Calculated properties

formula, space group, theory, result
cubic spinel CdCr2O4, -, revTPSS, conventional cell volume 641.8 Å³; number of formula units Z 8
CuAl, No. 221, r2SCAN meta-GGA, conventional cell volume 25.81 Å³; number of formula units Z 1; volume per atom 12.91 Å³